Calculated properties

[DFT (r2SCAN)] orthorhombic AlCu₂Rh₂NbTi₂ (Pmm2): volume of the unit cell = 116.9 Å³, number of atoms in the cell = 8
[PBE0] rhombohedral SbCN₃ (R3̄c): volume of the unit cell (hexagonal axes, Z = 6) = 285.3 Å³, volume per atom = 9.510 Å³
[Stillinger-Weber (force field)] HgZn2SeTe2 (P3m1): cell volume (6 atoms) = 167.6 Å³
[r2SCAN+rVV10] monoclinic indium aluminum niobium selenide InAlNbSe₅ (C2): unit cell volume (Z = 8) = 1627 Å³
[DFT-PBE] orthorhombic scandium platinum arsenide ScPtAs (Pnma): volume of the unit cell = 208.2 Å³, number of formula units Z = 4
[SevenNet-0 (machine-learned potential)] monoclinic lead gallium fluoride PbGaF₅ (C2/c): unit cell volume (28 atoms) = 465.7 Å³
[r2SCAN+rVV10] rhombohedral manganese vanadium fluoride MnVF₆ (R3̄): cell volume V (hexagonal axes) = 287.1 Å³, number of formula units Z = 3
[r2SCAN+SOC] tetragonal Zr-Ir-Al compound ZrIr₆Al (P4/mmm): volume of the conventional unit cell = 118.3 Å³, number of formula units Z = 1, volume per atom = 14.79 Å³